{"compound": "mitrofanovite Pt3Te4", "space_group": "R-3m", "system": "Cd substituting for Pt (next to 3 Pt and 3 Te), 1 in 12", "method": "optB88-vdW", "density of electronic states g(E) within roughly 0.4 eV on either side of the Fermi level [states/eV per atom]": 0.362}
{"compound": "C6HBr2N3O6", "space_group": "C2", "system": "under an applied pressure of 1.5 GPa", "method": "rVV10", "remark": "doubtful", "conduction-band effective mass [m_e]": 3.54}
{"compound": "MnP-type NiSi", "space_group": "Pnma", "method": "LDA (VWN)", "density of electronic states g(E) within roughly 0.4 eV on either side of the Fermi level [states/eV per atom]": 0.277}
{"compound": "amorphous Al2O3 with a crystalline Zr3AlN4 metal gate", "method": "r²SCAN with HSE06 band edges", "remark": "a learned potential made the glass; doubtful", "barrier height ΦBp [eV]": 3.104}
{"compound": "Na3Si3N5", "space_group": "P-1", "method": "DFT-r2SCAN", "energy above the hull (EAH) [meV per atom]": 55, "E_coh [eV atom⁻¹]": 4.70, "density [g/cc]": 2.84}
{"compound": "Tb3Cu4Si4", "space_group": "Immm", "method": "DFT-r2SCAN", "bare Drude plasma energy [eV]": 3.15, "minimum unscreened plasma energy over polarizations [eV]": 2.43, "first (lowest) plasmon energy [eV]": 15.94, "solar absorptance of an opaque sample [%]": 51, "visible light transmittance of a 10 nm film [%]": 26, "width of the hyperbolic region [eV]": 0.00}
{"compound": "Y2ScAl6", "space_group": "P6/mmm", "method": "DFT-r2SCAN", "CIE L*": 76, "CIE a*": 3, "CIELAB b*": -3, "chroma (C*ab)": 4}
{"compound": "Ag2GaAl4", "space_group": "R-3m", "method": "DFT-r2SCAN", "NN Ga–Al separation [Å]": 2.76, "NN Ag–Al separation [Å]": 2.77}
{"compound": "La2Te3", "space_group": "Pnma", "method": "r²SCAN+rVV10", "density [g/cc]": 6.42, "E_coh [eV atom⁻¹]": 5.08, "experiment": "La2Te3 (I-43d): cohesive energy = 4.76 eV per atom (heats of formation); La2Te3 (Th3P4-defect structure, I-43d): density = 6.6 g/cm³"}
{"compound": "YAu3Zn2", "space_group": "P63/mmc", "method": "DFT-r2SCAN", "elastic tensor component C11 [GPa]": 172, "elastic tensor component C12 [GPa]": 102, "elastic tensor component C13 [GPa]": 81.2, "elastic tensor component C33 [GPa]": 137, "elastic tensor component C44 [GPa]": 24.5}
{"compound": "Ba2Au4InBi3", "space_group": "P-4m2", "method": "r²SCAN+rVV10", "barium 5d density of states at the Fermi energy per eV per barium atom": 0.30, "gold 5d density of states at the Fermi energy per eV per gold atom": 0.096, "indium 5s density of states at the Fermi energy per eV per indium atom": 0.13, "indium 5p density of states at the Fermi energy per eV per indium atom": 0.51, "bismuth 6s density of states at the Fermi energy per eV per bismuth atom": 0.020, "bismuth 6p density of states at the Fermi energy per eV per bismuth atom": 0.43}
{"compound": "Cd2Si2PSbAs2", "space_group": "C2", "system": "+1% uniaxial strain along [010]", "method": "r²SCAN0", "theoretical smallest direct gap [eV]": 2.093, "total energy per atom referenced to zero strain [meV per atom]": 0.551, "uniaxial stress σ (positive in tension) [GPa]": 0.731}
{"compound": "β-NaFeO2-type CdGeN2", "method": "DFT-r2SCAN", "dE_g/dT at 300 K [meV/K]": -0.47, "zero-point renormalisation (ZPR) of Eg [meV]": -229, "band-gap renormalisation ΔEg at T = 300 K [meV]": -310, "change in band gap from 0 to 300 K [meV]": -81, "directionally averaged high-frequency permittivity": 6.10}
{"compound": "Yb2SI2", "space_group": "R-3m", "method": "r²SCAN+rVV10", "mean Bader atomic volume of ytterbium [Å³]": 16.6, "mean Bader atomic volume of sulfur [Å³]": 29.6, "mean Bader atomic volume of iodine [Å³]": 45.1}
{"compound": "Y2ScIn", "space_group": "P4/mmm", "method": "DFT-r2SCAN", "average interband dielectric loss factor ε″ over the 800–2500 nm band": 35}
{"compound": "C10H14", "space_group": "P2_1/c", "method": "r²SCAN+rVV10", "elastic tensor component C11 [GPa]": 12.9, "elastic tensor component C12 [GPa]": 8.2, "elastic tensor component C13 [GPa]": 6.0, "elastic tensor component C22 [GPa]": 11.3, "elastic tensor component C23 [GPa]": 6.4, "elastic tensor component C33 [GPa]": 13.3}
{"compound": "Sr3In2O5F2", "space_group": "I4/mmm", "method": "DFT-r2SCAN", "volume [Å^3/atom]": 15.4}
{"compound": "Zr3CoIr2Al3", "space_group": "P-62m", "method": "DFT-r2SCAN", "largest sphere-integrated spin magnetisation [Bohr magnetons]": 0.58}
{"compound": "SrMgZnAgSi2", "space_group": "Cm", "method": "DFT-r2SCAN", "density of electronic states g(E) within roughly 0.4 eV on either side of the Fermi level [states/eV per atom]": 0.313}
{"compound": "ThCoGa4", "space_group": "Cmcm", "method": "DFT-r2SCAN", "thorium 6d density of states at the Fermi energy per eV per thorium atom": 0.36, "thorium 5f density of states at the Fermi energy per eV per thorium atom": 0.31, "cobalt 3d density of states at the Fermi energy per eV per cobalt atom": 0.65, "gallium 4s density of states at the Fermi energy per eV per gallium atom": 0.037, "gallium 4p density of states at the Fermi energy per eV per gallium atom": 0.22}
{"compound": "SrAgGe2O6", "space_group": "C2/c", "method": "DFT-r2SCAN", "effective mass of holes in the b direction [m_e]": 4.8, "hole effective mass at 10° from the a axis [m_e]": 5.2, "hole effective mass at 10 degrees from the direction perpendicular to the ab plane [m_e]": 20}
{"compound": "portlandite Ca(OH)2", "system": "free carriers (electrons)", "method": "r²SCAN + spin-orbit coupling", "300 K Seebeck coefficient when doped to 1e+18 carriers per cubic centimeter [μV K⁻¹]": -404, "300 K Seebeck coefficient when doped to 1e+19 carriers per cubic centimeter [μV K⁻¹]": -213, "300 K Seebeck coefficient when doped to 1e+20 carriers per cubic centimeter [μV K⁻¹]": -69}
{"compound": "BaSr(SeO3)2", "space_group": "R-3", "method": "DFT-r2SCAN", "ε∞": 3.02, "ε_ion": 7.44, "refractive index n": 1.74, "optical birefringence": 0.135, "normal-incidence reflectivity from ε∞": 0.072, "clamped-ion polarisability [Å³ per formula unit]": 17.2}
{"compound": "beta-Sn", "system": "ε_biax = +2% in the (110) plane", "method": "DFT-HSE06", "lowest zone-centre optic mode frequency (negative when imaginary) [cm-1]": 47.66}